First-principles data

crystal, space group, functional, result
Co₂VGe, Fm3̄m, DFT-r2SCAN, enthalpy of formation -0.24 eV per atom
Mn₅Al₃, Im3̄m, DFT-r2SCAN, lowest ω_opt(Γ) (< 0 if imaginary) 49.37 1/cm